DFT results

compound	space group	functional	lowest zone-centre optic mode frequency (negative when imaginary) [cm⁻¹]
InGaBi2O8	#2	r2SCAN	82.04